r2SCAN+rVV10 with HSE06 band edges gives Pd(001) on C(110) (diamond structure) a barrier height ΦBn of 3.91 eV.